According to HSE12s, Lu$_{4}$Sc$_{2}$IrO$_{12}$ in #1 (remark: another spin order may be lower) has a magnetic moment of 3.00 μB per formula unit.

According to r2SCAN+rVV10, Rh5Te8 in P-3m1 has a total spin moment of 0.00 μB/formula unit.